Simulation summary

1. C16H16N2O4 (P-1, No. 2): r2SCAN+rVV10 ΔH_f -0.27 eV atom⁻¹